Computed values

Nb₄Ga₂C (Fd-3m); DFT-r2SCAN; absorption of a small sphere in water (400 to 700 nm): 12 μm²/μm³; absorption of a small sphere in water (700 to 1350 nm): 3.8 μm²/μm³
BaMg₂Ga (P4/nmm); DFT-r2SCAN; absorption of a small sphere in water (400 to 700 nm): 21 μm²/μm³; absorption of a small sphere in water (700 to 1350 nm): 4.8 μm²/μm³
Ba2Ru3B5 (C2); DFT-r2SCAN; absorption of a small sphere in water (400 to 700 nm): 13 μm²/μm³; absorption of a small sphere in water (700 to 1350 nm): 5.8 μm²/μm³
Tb₂Cu₂In (P4/mbm); DFT-r2SCAN; absorption of a small sphere in water (400 to 700 nm): 19 μm²/μm³; absorption of a small sphere in water (700 to 1350 nm): 6.1 μm²/μm³
PrNi₂Sn₂ (I4/mmm); DFT-r2SCAN; absorption of a small sphere in water (400 to 700 nm): 16 μm²/μm³; absorption of a small sphere in water (700 to 1350 nm): 12 μm²/μm³
YTiAs₂ (R-3m); DFT-r2SCAN; absorption of a small sphere in water (400 to 700 nm): 12 μm²/μm³; absorption of a small sphere in water (700 to 1350 nm): 8.5 μm²/μm³
BiScNbO₆ (P4₂nm); DFT-r2SCAN; absorption of a small sphere in water (400 to 700 nm): 8.4 μm²/μm³; absorption of a small sphere in water (700 to 1350 nm): 5.0 μm²/μm³
La3Sn5 (Cmcm); DFT-r2SCAN; absorption of a small sphere in water (400 to 700 nm): 13 μm²/μm³; absorption of a small sphere in water (700 to 1350 nm): 4.9 μm²/μm³
La2PdZn3Ga4 (P-4m2); DFT-r2SCAN; absorption of a small sphere in water (400 to 700 nm): 17 μm²/μm³; absorption of a small sphere in water (700 to 1350 nm): 5.5 μm²/μm³
LaZrIn₆ (P4/mmm); DFT-r2SCAN; absorption of a small sphere in water (400 to 700 nm): 14 μm²/μm³; absorption of a small sphere in water (700 to 1350 nm): 4.6 μm²/μm³
NbNi2TeSe (Pnma); r2SCAN+rVV10; absorption of a small sphere in water (400 to 700 nm): 13 μm²/μm³; absorption of a small sphere in water (700 to 1350 nm): 3.9 μm²/μm³
Li₂BaIn₂Sn₂ (R-3m); DFT-r2SCAN; absorption of a small sphere in water (400 to 700 nm): 10 μm²/μm³; absorption of a small sphere in water (700 to 1350 nm): 2.9 μm²/μm³
Sr₂GaSnN (P2₁/m); r2SCAN+rVV10; absorption of a small sphere in water (400 to 700 nm): 13 μm²/μm³; absorption of a small sphere in water (700 to 1350 nm): 3.3 μm²/μm³
Ba3Pd2Ga3 (Cmcm); DFT-r2SCAN; absorption of a small sphere in water (400 to 700 nm): 27 μm²/μm³; absorption of a small sphere in water (700 to 1350 nm): 6.6 μm²/μm³
Ta₂MoRh (Fm-3m); DFT-r2SCAN; absorption of a small sphere in water (400 to 700 nm): 7.1 μm²/μm³; absorption of a small sphere in water (700 to 1350 nm): 4.3 μm²/μm³
Ca₂Rh₄InAs₃ (P-4m2); DFT-r2SCAN; absorption of a small sphere in water (400 to 700 nm): 24 μm²/μm³; absorption of a small sphere in water (700 to 1350 nm): 5.6 μm²/μm³
Zr₃Al₅ (I4/mmm); DFT-r2SCAN; absorption of a small sphere in water (400 to 700 nm): 12 μm²/μm³; absorption of a small sphere in water (700 to 1350 nm): 4.5 μm²/μm³
Pt₉InSn₂ (P4/mmm); DFT-r2SCAN; absorption of a small sphere in water (400 to 700 nm): 10 μm²/μm³; absorption of a small sphere in water (700 to 1350 nm): 2.1 μm²/μm³
Hf2ZrZn3 (P4/mmm); DFT-r2SCAN; absorption of a small sphere in water (400 to 700 nm): 13 μm²/μm³; absorption of a small sphere in water (700 to 1350 nm): 4.1 μm²/μm³
Y2Ga2Sn (Cmmm); DFT-r2SCAN; absorption of a small sphere in water (400 to 700 nm): 15 μm²/μm³; absorption of a small sphere in water (700 to 1350 nm): 5.3 μm²/μm³
Ag₃O (P2₁/m); DFT-r2SCAN; absorption of a small sphere in water (400 to 700 nm): 18 μm²/μm³; absorption of a small sphere in water (700 to 1350 nm): 9.8 μm²/μm³
MnCoIr₂ (I-4m2); DFT-r2SCAN; absorption of a small sphere in water (400 to 700 nm): 8.5 μm²/μm³; absorption of a small sphere in water (700 to 1350 nm): 3.0 μm²/μm³
AuHf₃N₂ (P6₃/mmc); DFT-r2SCAN; absorption of a small sphere in water (400 to 700 nm): 22 μm²/μm³; absorption of a small sphere in water (700 to 1350 nm): 4.7 μm²/μm³
CaMgIn₂ (Fm-3m); DFT-r2SCAN; absorption of a small sphere in water (400 to 700 nm): 20 μm²/μm³; absorption of a small sphere in water (700 to 1350 nm): 2.2 μm²/μm³
SrCa₂Ag₆ (P6/mmm); DFT-r2SCAN; absorption of a small sphere in water (400 to 700 nm): 30 μm²/μm³; absorption of a small sphere in water (700 to 1350 nm): 7.9 μm²/μm³
Mg5Ag6Zn (Immm); DFT-r2SCAN; absorption of a small sphere in water (400 to 700 nm): 13 μm²/μm³; absorption of a small sphere in water (700 to 1350 nm): 2.6 μm²/μm³
NiCu₃ (Cmmm); DFT-r2SCAN; absorption of a small sphere in water (400 to 700 nm): 21 μm²/μm³; absorption of a small sphere in water (700 to 1350 nm): 3.6 μm²/μm³
MgZr2Ru5Si2 (P4/mbm); DFT-r2SCAN; absorption of a small sphere in water (400 to 700 nm): 11 μm²/μm³; absorption of a small sphere in water (700 to 1350 nm): 4.5 μm²/μm³
TiNiRhPt (Pmmm); DFT-r2SCAN; absorption of a small sphere in water (400 to 700 nm): 6.4 μm²/μm³; absorption of a small sphere in water (700 to 1350 nm): 2.1 μm²/μm³
Th₂RhB₁₀ (Pbam); DFT-r2SCAN; absorption of a small sphere in water (400 to 700 nm): 16 μm²/μm³; absorption of a small sphere in water (700 to 1350 nm): 7.7 μm²/μm³
LaPd₇Zn₅ (Imm2); DFT-r2SCAN; absorption of a small sphere in water (400 to 700 nm): 17 μm²/μm³; absorption of a small sphere in water (700 to 1350 nm): 5.5 μm²/μm³
LaIrGa₆ (P4/mmm); DFT-r2SCAN; absorption of a small sphere in water (400 to 700 nm): 14 μm²/μm³; absorption of a small sphere in water (700 to 1350 nm): 5.8 μm²/μm³